## Fe2Rh2Pt5 (space group Fmmm), (001)-oriented surface, d_slab = 11.5 Å
r²SCAN results
DOS within ~0.2 eV of EF: 0.823 states/eV per atom
spin polarization near EF: -6.61 %
highest spin magnetic moment among all atomic sites: 3.513 μ_B

## ScCu4Sn (space group F-43m)
r²SCAN results
cell volume per atom: 14.5 Å³/atom

## TaCoAu2 (space group P4mm)
r²SCAN results
minimum Ta–Co interatomic distance: 2.63 Å
minimum Co–Au interatomic distance: 2.72 Å
minimum Ta–Au interatomic distance: 2.81 Å

## a-Ba2P2O7/4H-SiC interface
r²SCAN results
remark: a learned potential made the glass
gate dielectric density: 3.912 g/cm³
optical permittivity of the dielectric: 2.555

## Ta3Nb7 (space group C2/m)
r²SCAN results
remark: metallic, and in good metals electrons carry most of the heat
Pugh's ratio B/G: 4.47
vl: 4.66 km/s
shear wave velocity: 1.93 km/s
Debye sound velocity vD: 2.19 km/s
Debye temperature (ΘD): 248 K
amorphous limit of the lattice thermal conductivity: 0.69 W/mK
expt.: Nb0.7Ta0.3 (alloy, Im-3m): Debye temperature = 259 K

## a-SrTiO3, hydrogen substituting for oxygen (HO)
HSE results
remark: this method failed its lab check; a learned potential made the glass; the carrier often lies away from the defect
std. dev. of the 0/-1 charge transition level (above VBM, over sites): 0.22 eV
std. dev. of the +1/-1 charge transition level (above VBM, over sites): 0.11 eV

## YRh6Si4 (space group P-6m2)
r²SCAN results
small-sphere absorption in water over the 400–700 nm range: 14 μm²/μm³
small-sphere absorption in water over the 700–1350 nm range: 4.3 μm²/μm³

## LaAg2SnSi (space group I4mm)
r²SCAN results
450 nm reflectance: 50 %
550 nm reflectance: 50 %
633 nm reflectance: 48 %
650 nm reflectance: 47 %

## junction between In0.5625Ga0.4375As0.75Sb0.25 and In0.5625Al0.4375As0.75Sb0.25, (001) orientation, at the in-plane lattice constant of InP
HSE06 + SOC results
CBO (In0.5625Al0.4375As0.75Sb0.25 relative to In0.5625Ga0.4375As0.75Sb0.25): 0.393 eV
VBO (In0.5625Ga0.4375As0.75Sb0.25 relative to In0.5625Al0.4375As0.75Sb0.25): 0.220 eV
computed bandgap of In0.5625Ga0.4375As0.75Sb0.25: 0.372 eV
computed bandgap of In0.5625Al0.4375As0.75Sb0.25: 0.986 eV

## TaIr2Ni (space group P4/mmm)
GGA-PBEsol results
lowest zone-center optical phonon frequency (negative if imaginary): 118.2 cm^-1

## Ni2ZnGa4 (space group R-3m)
r²SCAN results
450 nm reflectance: 55 %
550 nm reflectance: 55 %
633 nm reflectance: 63 %
650 nm reflectance: 64 %

## LaAg2Sn (space group P6_3/mmc)
r²SCAN results
Re(ε) at 633 nm: 4.0
absorptive part ε2 of the complex permittivity for 633 nm light: 18

## SrLa2Se2F4 (space group I4/mmm)
HSE results
lowest zone-center optical phonon frequency (negative if imaginary): 66.44 cm^-1

## Mo3Al8 (space group C2/m), electron transport
r2SCAN + SOC results
remark: The undoped crystal's own electrons and holes change the coefficient by 10 μV/K or more up to 10²⁰ per cm³ at 300 K, up to 10²⁰ at 600 K and up to 10²⁰ at 900 K, and the second set's often at heavier doping and lower temperature too. Those values hang on the overlap, and on giving electrons and holes the same relaxation time. HSE06 gives these bands a gap of 0.18 eV
S (600 K, doping 1e+18 cm⁻³): -45 μV/K
S (600 K, doping 1e+19 cm⁻³): -48 μV/K
S (600 K, doping 1e+20 cm⁻³): -71 μV/K
S (600 K, doping 1e+21 cm⁻³): -43 μV/K

## γ-indium(II) selenide, hydrogen in an interstitial position (H(i))
r2SCAN+rVV10 with HSE06 band edges results
(+/−) level relative to the valence band maximum: 0.67 eV
(+/−) level's depth below the conduction band minimum: 0.48 eV

## Cs4CeAc3S8 (space group R-3m)
r2SCAN+rVV10 results
Ce spin moment magnitude (with SOC): 0.99 μ_B
net spin magnetic moment including spin–orbit interaction: 0.99 μB per formula unit